Task: estimate the HSE06 result for a randomly substituted solid solution of AlTa0.65Nb0.35O4 (space group C2/m).
Answer: calculated band gap with spin-orbit coupling 5.37 eV, calculated least direct gap 5.65 eV and calculated gap bowing 0.79 eV

Task: estimate the r2SCAN result for ScTa3Mn8 (space group Cm).
Answer: calculated band gap with spin-orbit coupling 0.00 eV

Q: What does r2SCAN give for Y6Ru5Au intermetallic (space group Immm)?
A: The calculated band gap with spin-orbit coupling is 0.00 eV.

Task: estimate the r2SCAN+rVV10 result for Cs3Sc2ZrTe6 (cesium scandium zirconium telluride) (space group C2/m).
Answer: calculated band gap with spin-orbit coupling 0.00 eV

Q: What does r2SCAN give for Ca3Au4Ga7 intermetallic (space group C2/m)?
A: The calculated band gap with spin-orbit coupling is 0.00 eV.

Task: estimate the r2SCAN result for PtAuSb (platinum gold antimonide) (space group C2/m).
Answer: calculated band gap with spin-orbit coupling 0.00 eV

Task: estimate the r2SCAN+rVV10 result for Sr4SbP2 (space group I-42d).
Answer: calculated band gap with spin-orbit coupling 0.00 eV

Q: What does r2SCAN give for ZrCuNaTe2S (space group C2/m)?
A: The calculated band gap with spin-orbit coupling is 0.00 eV.

Q: What does HSE06 give for a randomly substituted solid solution of MoS1.778Se0.222 (space group P63/mmc)?
A: The calculated band gap with spin-orbit coupling is 1.47 eV, the least direct gap at the points calculated is 2.13 eV and the calculated gap bowing is 0.02 eV.

Q: What does HSE06 give for La5Pb3P (lanthanum lead phosphide) (space group P63/mcm)?
A: The calculated band gap with spin-orbit coupling is 0.00 eV.

Q: What does HSE06 give for AuSc4C2P (space group P-6m2)?
A: The calculated band gap with spin-orbit coupling is 0.00 eV.

Q: What does r2SCAN give for Y11Ir4In9 (space group Cmmm)?
A: The calculated band gap with spin-orbit coupling is 0.00 eV.

Task: estimate the r2SCAN result for La2AuZn3 intermetallic (space group Fmmm).
Answer: calculated band gap with spin-orbit coupling 0.00 eV

Task: estimate the HSE06 result for AcPdSb (actinium palladium antimonide) (space group P63/mmc).
Answer: calculated band gap with spin-orbit coupling 0.00 eV

Task: estimate the r2SCAN result for Y6PtCu2 (space group Immm).
Answer: calculated band gap with spin-orbit coupling 0.00 eV

Task: estimate the HSE06 result for Y2SeI2 (space group R-3m).
Answer: calculated band gap with spin-orbit coupling 0.00 eV

Task: estimate the r2SCAN result for HfTi3Ga2 intermetallic (space group Pmc21).
Answer: calculated band gap with spin-orbit coupling 0.00 eV

Task: estimate the r2SCAN result for Y2MgCBi (space group P4/mmm).
Answer: calculated band gap with spin-orbit coupling 0.00 eV

Q: What does HSE06 (with r2SCAN's spin-orbit coupling added) give for KCaSiO4H (space group P21) (gap: HSE06, wavelength: 589, thickness: 500)?
A: The calculated band gap with spin-orbit coupling is 6.12 eV and the calculated excess of the least direct gap over the band gap with spin-orbit coupling is 0.00 eV.

Q: What does r2SCAN give for CuAu7Al2 (space group I4/mmm)?
A: The calculated band gap with spin-orbit coupling is 0.00 eV.

Q: What does r2SCAN give for MgAu6Zn8 intermetallic (space group R-3)?
A: The calculated band gap with spin-orbit coupling is 0.00 eV.

Task: estimate the r2SCAN result for La2Pt9Zn intermetallic (space group Cmmm).
Answer: calculated band gap with spin-orbit coupling 0.00 eV

Q: What does r2SCAN+rVV10 give for La3InSb (space group Fmmm)?
A: The calculated band gap with spin-orbit coupling is 0.00 eV.

Task: estimate the r2SCAN result for V4Hf2Si3C3 (space group C2/c).
Answer: calculated band gap with spin-orbit coupling 0.00 eV